First-principles data

When GaCu₆Sb (space group Pmm2, no. 25) is calculated with r²SCAN, the formation energy is 0.00 eV per atom.
We ran PBEsol on HgBa₃N₂O (space group P4/mmm, no. 123) and found that its formation energy is -1.03 eV per atom.
We ran LDA on Al₂Co₈MoTi (space group P3m1, no. 156) (remark: doubtful: it includes the strain energy of another functional's geometry) and found that its formation energy is -0.26 eV per atom.
When ScLuO₂ (space group R-3m, no. 166) is calculated with MS-B86bl (remark: doubtful: it includes the strain energy of another functional's geometry), the formation energy is -2.80 eV per atom.